{"formula": "Ga7AlPAs7", "sg": "Cm, monoclinic", "xc": "MACE-MPA-0 (machine-learned potential)", "volume of the unit cell [Å³]": 746.3, "number of formula units Z": 2, "volume per atom [Å³]": 23.32}
{"formula": "CoTeCl", "sg": "C2/m, monoclinic", "xc": "r2SCAN+rVV10", "volume of the unit cell [Å³]": 257.3, "number of formula units Z": 4}
{"formula": "Bi8Mn4Mg3ScCs4", "sg": "P4_2/mmc, tetragonal", "xc": "DFT-r2SCAN", "volume of the unit cell (40 atoms) [Å³]": 1418}
{"formula": "ZnSiN2", "sg": "R-3m", "xc": "MACE-MPA-0 (machine-learned potential)", "volume of the unit cell (hexagonal axes, Z = 3) [Å³]": 106.9}
{"formula": "MoTiSr2O6", "sg": "I4/m, tetragonal", "xc": "r2SCANh", "volume of the unit cell (20 atoms) [Å³]": 244.2}
{"formula": "WNaO3", "sg": "Im-3, cubic", "xc": "DFT-r2SCAN", "volume of the unit cell (40 atoms) [Å³]": 459.2, "volume per atom [Å³]": 11.48}
{"formula": "CaRh6Zn5", "sg": "Immm", "xc": "DFT-r2SCAN", "volume of the unit cell (24 atoms) [Å³]": 340.3, "volume per atom [Å³]": 14.18}
{"formula": "Pa2InSe6", "sg": "C2/m, monoclinic", "xc": "r2SCAN+rVV10", "volume of the unit cell [Å³]": 452.7, "number of formula units Z": 2, "volume per atom [Å³]": 25.15}
{"formula": "cubic ZrCs2I6", "xc": "r2SCAN+rVV10", "volume of the unit cell (Z = 4) [Å³]": 1562, "volume per atom [Å³]": 43.39}
{"formula": "ZnCaNCl", "sg": "P6_3mc, hexagonal", "xc": "DFT-r2SCAN", "volume of the unit cell (8 atoms) [Å³]": 133.2}
{"formula": "ordered SrMg0.5Hg1.5", "sg": "Cm, monoclinic", "xc": "DFT-r2SCAN", "volume of the unit cell [Å³]": 342.9, "number of atoms in the cell": 12, "volume per atom [Å³]": 28.57}
{"formula": "AlGa2N3", "sg": "Fmm2", "xc": "r2SCAN+rVV10", "volume of the unit cell [Å³]": 297.6, "number of atoms in the cell": 24, "volume per atom [Å³]": 12.40}
{"formula": "In2AuAgMg2Te6", "sg": "P1, triclinic", "xc": "DFT-r2SCAN", "volume of the unit cell [Å³]": 404.8, "number of atoms in the cell": 12}
{"formula": "ε-Fe3N", "xc": "optB86b-vdW", "volume of the unit cell (8 atoms) [Å³]": 78.99}
{"formula": "NaTl-type ZnLi", "xc": "DFT-r2SCAN", "volume of the unit cell [Å³]": 226.4, "number of atoms in the cell": 16}
{"formula": "Ti5HfN6", "sg": "P-1, triclinic", "xc": "DFT-PBE", "remark": "doubtful: it relaxed to a cell whose proportions differ from the given one's by over 8%", "volume of the unit cell [Å³]": 120.1, "number of formula units Z": 1}
{"formula": "Mo3WN4", "sg": "C2/m, monoclinic", "xc": "DFT-r2SCAN", "volume of the unit cell [Å³]": 160.1, "number of formula units Z": 2, "volume per atom [Å³]": 10.01}
{"formula": "Hf5Ge3", "sg": "P63/mcm", "xc": "DFT-PBEsol", "volume of the unit cell [Å³]": 296.4, "number of formula units Z": 2}
{"formula": "ThLa4", "sg": "R-3m, rhombohedral", "xc": "r2SCAN+rVV10", "volume of the unit cell (hexagonal axes) [Å³]": 518.5, "number of formula units Z": 3}
{"formula": "Cu5Mn2O18P4", "sg": "C2, monoclinic", "xc": "r2SCAN+U", "volume of the unit cell [Å³]": 653.7, "number of formula units Z": 2, "volume per atom [Å³]": 11.27}
{"formula": "HfFe4Ge2", "sg": "P42/mnm", "xc": "DFT-r2SCAN", "volume of the unit cell [Å³]": 195.3, "number of formula units Z": 2}
{"formula": "Sc2Ge2S5", "sg": "P-3m1, trigonal", "xc": "r2SCAN+rVV10", "volume of the unit cell (9 atoms) [Å³]": 185.6}
{"formula": "CaLaPd", "sg": "Cmcm", "xc": "r2SCAN+rVV10", "volume of the unit cell (12 atoms) [Å³]": 374.0}
{"formula": "TaAgCs2Se4", "sg": "Fddd, orthorhombic", "xc": "DFT-r2SCAN", "volume of the unit cell (Z = 8) [Å³]": 2321}